Computed values

Calculations on Ag4MnTe4 (I-42m) with r2SCAN+rVV10 yield a maximum local spin magnetic moment μ_spin within a sphere of 4.19 μB.

Calculations on CaFeF5 (P21/c) with r2SCAN+U yield a maximum local spin magnetic moment μ_spin within a sphere of 4.03 μB and a total energy of the lowest non-AM ordering minus that of the lowest AM ordering of -0.2 meV per magnetic atom.

Calculations on CeTeCl (Pnma) with r2SCAN+rVV10 yield a maximum local spin magnetic moment μ_spin within a sphere of 1.01 μB.

Calculations on MoCa2O4 (Pbca) with r2SCAN+U yield a maximum local spin magnetic moment μ_spin within a sphere of 1.06 μB, a mean spin-splitting energy over the uppermost 1 eV of the occupied bands of 0.018 eV, a splitting between spin-up and spin-down bands averaged over the bottom 1 eV of empty states of 0.038 eV and a total energy of the lowest non-AM ordering minus that of the lowest AM ordering of 0.2 meV per magnetic atom.

Calculations on SnFeYLa2 (P4/mmm) with r2SCAN meta-GGA yield a maximum local spin magnetic moment μ_spin within a sphere of 0.15 μB.

With r2SCAN+U, we obtain for CuPbP2O7 (P21/c) a maximum local spin magnetic moment μ_spin within a sphere of 0.76 μB, a mean spin-splitting energy over the uppermost 1 eV of the occupied bands of 0.022 eV and a splitting between spin-up and spin-down bands averaged over the bottom 1 eV of empty states of 0.005 eV.

Calculations on Mn2O5P (Pnma) with r2SCAN+U yield a maximum local spin magnetic moment μ_spin within a sphere of 4.06 μB and a total energy of the lowest non-AM ordering minus that of the lowest AM ordering of -0.2 meV per magnetic atom.

With r2SCAN+U, we obtain for LiVO5P (P-1) a maximum local spin magnetic moment μ_spin within a sphere of 0.74 μB.